DFT results

DFT (r2SCAN) run on Zn₂SiO₅ [#44] finished: nearest-neighbour O–O distance = 1.45 Å, distance between the nearest silicon and oxygen atoms = 1.62 Å, distance between the nearest zinc and oxygen atoms = 1.94 Å
DFT (r2SCAN) run on intermetallic BaAu₄Sn₁₂ [#204] finished: distance between the nearest gold and tin atoms = 2.76 Å, distance between the nearest barium and tin atoms = 3.71 Å
DFT (r2SCAN) run on intermetallic NiRhAu₂ [#99] finished: distance between the nearest nickel and rhodium atoms = 2.51 Å, distance between the nearest nickel and gold atoms = 2.69 Å, nearest-neighbour Au–Au distance = 2.80 Å
DFT (r2SCAN) run on Cu₂ZnSiTeS₃ [#8] finished: distance between the nearest silicon and sulfur atoms = 2.16 Å, distance between the nearest copper and sulfur atoms = 2.30 Å, distance between the nearest zinc and sulfur atoms = 2.35 Å, distance between the nearest silicon and tellurium atoms = 2.49 Å